[PBEsol] SrMg5Bi4 in P-3m1: formation energy = -0.42 eV per atom
[r2SCAN] SrPd3In2 in P63/mmc, No. 194: unscreened plasma energy of free electrons = 5.58 eV, least unscreened plasma energy over polarisations = 4.53 eV, lowest plasmon = 10.66 eV, plasmonic quality −ε1/ε2 at 633 nm = 0.62, sunlight absorbed by an opaque piece = 32 %, daylight through a 10 nm film = 45 %
[r2SCAN] K3RuCl2F6 in P-3m1, No. 164: hole mass (in the ab plane) = 35 m_e, hole mass (along c) = 9.6 m_e
[a dielectric-dependent hybrid + spin-orbit coupling] PbTiO3/BaxPb1−xTiO3 (x = 0.5) heterostructure, coherently strained to (001)-oriented Ba0.5Pb0.5TiO3: hole barrier from the first layer into the second = 0.287 eV, theoretical first layer's gap = 2.42 eV, theoretical second layer's gap = 2.67 eV
[r2SCAN] Nd3NS3 in Pnma: electron density of states mass = 0.61 m_e, effective density of conduction states at 300 K = 1.2e+19 per cm³, distance to the next conduction band = 0.31 eV, hole mass = 1.6 m_e, hole density of states mass = 1.5 m_e, effective density of valence states at 300 K = 4.5e+19 per cm³
[r2SCAN with HSE06 band edges] wolframite-type InNbO4, N-on-O substitution (NO), 4g site at (0.29, 0.4, 0.06): unpaired electrons (charge +3) = 0.00, unpaired electrons (charge +2) = 1, unpaired electrons (charge +1) = 0.00, unpaired electrons (charge 0) = 1, unpaired electrons (charge -1) = 0.00
[r2SCAN+rVV10 with HSE06 band edges] V2O5 in Pnma, No. 62, Si-on-vanadium substitution (Si_V), 4c (0.07, 0.25, 0.11) (remark: further charges may be stable): transition level above valence band (+2/0) = 1.58 eV, transition level below conduction band (+2/0) = 1.98 eV, transition level above valence band (0/-1) = 1.88 eV, transition level below conduction band (0/-1) = 1.68 eV
[r2SCAN] CuGaSnS4 in I-4, No. 82: mean longitudinal polar phonon = 34 meV
[r2SCAN+rVV10 shifted to the HSE06 gap] C6H12CaO12Zn in C2/c, No. 15: refractive index at long wavelengths = 1.59, electronic permittivity = 2.53, refractive index at 589 nm = 1.60, birefringence at long wavelengths = 0.156, birefringence at 589 nm = 0.165, Abbe number = 63
[r2SCAN] Ta2CrB2 in P4/mbm, No. 127: electrons per atom (filled shells, Ta 5d) = 3.9, band centre from the Fermi level (filled shells, Ta 5d) = -3.37 eV, electrons per atom (filled shells, Cr 3d) = 5.1, band centre from the Fermi level (filled shells, Cr 3d) = -1.96 eV, electrons per atom (filled shells, B 2p) = 2.6, band centre from the Fermi level (filled shells, B 2p) = -4.07 eV
[r2SCAN+rVV10] RbAuPo in Pmma, No. 51: volume = 37.0 Å³ per atom
[a dielectric-dependent hybrid + spin-orbit coupling] PbTiO3/NaSbO3 on NaSbO3(001): hole barrier from the first layer into the second = 2.34 eV, theoretical first layer's gap = 2.22 eV, theoretical second layer's gap = 3.82 eV
[r2SCAN] LaAc2NpO8 in P2/m, No. 10: field gradient Vzz (Np) = 64.3 ×10²¹ V/m², field gradient's asymmetry (Np) = 0.36
[r2SCAN] orthorhombic CoTe2: states at the Fermi level per eV per atom of its element (Co 3d) = 0.26, states at the Fermi level per eV per atom of its element (Te 5s) = 0.014, states at the Fermi level per eV per atom of its element (Te 5p) = 0.22
[r2SCAN+rVV10] C24H16Br4Cu2FeN8 in P-1, No. 2: mean Bader charge (Cu) = 0.66 e, mean Bader charge (Fe) = 1.41 e, mean Bader charge (C) = 0.29 e, mean Bader charge (N) = -1.37 e, mean Bader charge (H) = 0.10 e, mean Bader charge (Br) = -0.06 e
[r2SCAN] GdYO2S in P3m1: mean electron effective mass = 0.93 electron masses